According to r²SCAN with HSE06 band edges, substitutional Li on the Sr site in SrGaAlS4 in P4/nbm (remark: further charges may be stable) has a PL band width W(300 K) for electron capture by the 0 state of 0.44 eV.

At the r²SCAN with HSE06 band edges level, a Li vacancy in cation-ordered rocksalt lithium orthoniobate shows a PL band width W(300 K) for electron capture by the 0 state of 0.81 eV.

According to r²SCAN with HSE06 band edges, substitutional Br on the Se site in marcasite-type iron diselenide has a full width at half maximum of the emission band at 300 K for hole capture at charge 0 of 0.21 eV.

At the r²SCAN with HSE06 band edges level, Al on Zn's site in stannite Cu2ZnSiS4 in I-42m shows a full width at half maximum of the emission band at 300 K for hole capture at charge 0 of 0.29 eV.

At the r²SCAN with HSE06 band edges level, F vacancy in elpasolite Cs2NaScF6 in Fm-3m shows a full width at half maximum of the emission band at 300 K for hole capture at charge 0 of 0.70 eV.

At the r²SCAN with HSE06 band edges level, a N vacancy in InAlN2 in Pna21 (site 4a at 0.1 0.15 0.41) shows a PL band width W(300 K) for electron capture by the +2 state of 0.51 eV.

According to r²SCAN with HSE06 band edges, substitutional Si on the Nb site in ζ-niobium pentoxide has a PL band width W(300 K) for electron capture by the 0 state of 0.59 eV.

At the r²SCAN with HSE06 band edges level, N on O's site in aragonite CaCO3 in Pnma (site 8d at 0.09 0.03 0.82) (remark: further charges may be stable) shows a PL band width W(300 K) for electron capture by the 0 state of 0.86 eV.

According to r²SCAN+rVV10 with HSE06 band edges, substitutional Sn on the In site in In2GaF5 in C2/c (remark: further charges may be stable) has a full width at half maximum of the emission band at 300 K for hole capture at charge 0 of 0.58 eV.

At the r²SCAN with HSE06 band edges level, antisite N on the O sublattice in Ba4B2ON4 in Cmce (remark: further charges may be stable) shows a PL band width W(300 K) for electron capture by the 0 state of 0.47 eV.

According to r²SCAN with HSE06 band edges, an O vacancy in MgCdO2 in Cm (site 2a at 0.31 0 0.46) (remark: further charges may be stable) has a full width at half maximum of the emission band at 300 K for hole capture at charge 0 of 0.46 eV.

At the r²SCAN with HSE06 band edges level, substitutional N on the S site in Sc2O2S (scandium oxysulfide) in P63/mmc shows a PL band width W(300 K) for electron capture by the 0 state of 0.57 eV.

At the DD-RSH-CAM level, an O vacancy in SrZnO2 (strontium zinc oxide) in Pnma (site 4c at 0.05 0.25 0.74) (remark: further charges may be stable) shows a full width at half maximum of the emission band at 300 K for hole capture at charge +1 of 0.65 eV.

According to r²SCAN with HSE06 band edges, substitutional Li on the Sr site in K2SrP4O12 in I-4 (remark: further charges may be stable) has a PL band width W(300 K) for electron capture by the 0 state of 0.92 eV.

According to r²SCAN with HSE06 band edges, substitutional Al on the Zr site in SrZr(PO4)2 in P-1 (remark: further charges may be stable) has a PL band width W(300 K) for electron capture by the 0 state of 0.86 eV.

According to r²SCAN with HSE06 band edges, substitutional N on the O site in YBiO4 in P2/c (site 4g at 0.25 0.45 0.98) (remark: further charges may be stable) has a full width at half maximum of the emission band at 300 K for hole capture at charge -1 of 0.40 eV.

At the HSE06 level, substitutional C on the S site in tungstenite (tungsten disulfide) in P63/mmc (remark: further charges may be stable) shows a PL band width W(300 K) for electron capture by the 0 state of 0.19 eV.

According to r²SCAN with HSE06 band edges, substitutional N on the S site in CaIn2S4 (calcium indium sulfide) in Cccm (site 8l at 0.21 0.93 0) (remark: further charges may be stable) has a PL band width W(300 K) for electron capture by the 0 state of 0.57 eV.

According to r²SCAN+rVV10 with HSE06 band edges, substitutional O on the Cl site in alpha-beryllium chloride in Ibam has a PL band width W(300 K) for electron capture by the 0 state of 0.83 eV.

According to r²SCAN with HSE06 band edges, antisite P on the Al sublattice in Ga3AlP4 in I-42m has a PL band width W(300 K) for electron capture by the +2 state of 0.30 eV.

At the r²SCAN with HSE06 band edges level, substitutional La on the Ca site in burpalite (Na2CaZrSi2O7F2) (remark: further charges may be stable) shows a full width at half maximum of the emission band at 300 K for hole capture at charge 0 of 0.81 eV.

According to r²SCAN with HSE06 band edges, a Bi self-interstitial in Bi2Mo3O12 (dibismuth trimolybdenum dodecaoxide) in P21/c (remark: further charges may be stable) has a full width at half maximum of the emission band at 300 K for hole capture at charge +2 of 0.63 eV.

According to r²SCAN with HSE06 band edges, Ti on Cu's site in Cu2TiSe3 in C2/m (site 4i at 0.04 0 0.16) (remark: further charges may be stable) has a PL band width W(300 K) for electron capture by the +2 state of 0.19 eV.

According to r²SCAN with HSE06 band edges, a Li vacancy in LiSi2N3 in Cmc21 (remark: further charges may be stable) has a PL band width W(300 K) for electron capture by the 0 state of 0.70 eV.

At the r²SCAN with HSE06 band edges level, Eu on Ca's site in CaAl2O(BO3)2 in R-3c shows a PL band width W(300 K) for electron capture by the +1 state of 0.69 eV.

At the r²SCAN with HSE06 band edges level, Fe at an interstitial site in diamond cubic silicon shows a PL band width W(300 K) for electron capture by the +1 state of 0.18 eV.

At the r²SCAN with HSE06 band edges level, substitutional N on the O site in Ga2GeO5 in Cmcm (site 4c at 0 0.26 0.25) (remark: further charges may be stable) shows a PL band width W(300 K) for electron capture by the 0 state of 0.73 eV.

According to r²SCAN with HSE06 band edges, a Sr self-interstitial in SrSeO4 (strontium selenate) in P21/c (remark: further charges may be stable) has a full width at half maximum of the emission band at 300 K for hole capture at charge 0 of 0.73 eV.

At the r²SCAN with HSE06 band edges level, substitutional C on the O site in CaPdP2O7 in Imma (site 16j at 0.22 0.14 0.44) (remark: further charges may be stable) shows a full width at half maximum of the emission band at 300 K for hole capture at charge -1 of 0.59 eV.

According to r²SCAN with HSE06 band edges, substitutional Sb on the Ge site in TiGeO4 in P21/c (remark: further charges may be stable) has a full width at half maximum of the emission band at 300 K for hole capture at charge 0 of 0.58 eV.

According to r²SCAN with HSE06 band edges, an O vacancy in ilmenite-type magnesium metastannate (remark: further charges may be stable) has a full width at half maximum of the emission band at 300 K for hole capture at charge +1 of 0.63 eV.

According to r²SCAN with HSE06 band edges, substitutional Cl on the F site in PbCl2-type calcium fluoride (site 4c at 0.48 0.25 0.84) (remark: further charges may be stable) has a PL band width W(300 K) for electron capture by the +1 state of 0.81 eV.